DFT results

When K1 P2 Pd2 (space group I4/mmm) is calculated with BEEF-vdW, the cell volume V is 222.7 Å³, the number of formula units Z is 2 and the volume per atom is 22.27 Å³.
We ran PBEsol on Fe1 Pd2 Ru1 Ti8 (space group I4/mmm) and found that its unit cell volume (24 atoms) is 356.5 Å³.
We ran SCAN+rVV10 on Pb6SSe5 (space group C2/m) and found that its unit cell volume (Z = 2) is 682.1 Å³ and its volume per atom is 28.42 Å³.
We ran r²SCAN+SOC on Cu2 Hf1 Se4 Zn1 (space group I$\bar{4}$2m) and found that its unit cell volume is 366.6 Å³ and its number of formula units Z is 2.